Computed values

Task: estimate the PET-OMat-S (machine-learned potential) result for B2 YZn [Pm-3m].
Answer: unit cell volume 45.84 Å³, number of atoms in the cell 2 and volume per atom 22.92 Å³

Q: What does PBE give for B2 TiZn [Pm-3m]?
A: The volume of the unit cell (Z = 1) is 31.41 Å³.

Q: What does SevenNet-l3i5 (machine-learned potential) give for tetragonal N2 V1 Zr1 [P4/mmm]?
A: The volume of the unit cell is 43.45 Å³ and the number of atoms in the cell is 4.

Task: estimate the MACE-MPA-0 (machine-learned potential) result for Mg2YLu2In [P3m1].
Answer: conventional cell volume 156.1 Å³ and number of atoms in the cell 6

Task: estimate the r2SCAN result for monoclinic Be1 Cu4 Ge2 Se6 Te2 Zn1 [Pm].
Answer: unit-cell volume (16 atoms) 357.5 Å³

Task: estimate the r2SCAN result for cubic Au1 Ca4 [Pm-3m].
Answer: unit cell volume (5 atoms) 194.1 Å³

Task: estimate the r2SCAN+rVV10 result for Y3Bi5O8I4Br4 [Cmm2].
Answer: unit cell volume 1076 Å³ and number of atoms in the cell 48

Task: estimate the PET-OMat-S (machine-learned potential) result for rhombohedral Al1 Ga3 In1 N5 [R3m].
Answer: unit cell volume (hexagonal axes, 30 atoms) 370.5 Å³

Task: estimate the r2SCAN+rVV10 result for monoclinic As1 Cr1 Se3 [C2/m].
Answer: cell volume 938.0 Å³ and number of formula units Z 8

Q: What does SevenNet-l3i5 (machine-learned potential) give for monoclinic Br4 Ca3 Cl4 Sr1 [Cm]?
A: The volume of the unit cell is 735.3 Å³ and the number of formula units Z is 2.

Q: What does PBE give for NbPb2CGe2 [P3m1]?
A: The conventional cell volume is 137.6 Å³ and the number of formula units Z is 1.

Task: estimate the r2SCAN+D4 result for cubic In2 Mg6 N1 [Fm-3m].
Answer: unit cell volume (36 atoms) 684.2 Å³ and volume per atom 19.01 Å³